Crystal	Symmetry	Method	m_e* (lightest direction) [m_e]	Electron DOS mass m_de [m_e]	N_C (300 K) [cm^-3]	Hole mass [m_e]	Smallest principal hole effective mass [m_e]	Valence band DOS mass [m_e]
monoclinic BaIrO3	C2/m	DFT-HSE06	1.6	7.0	4.7e+20	1.7	0.59	5.3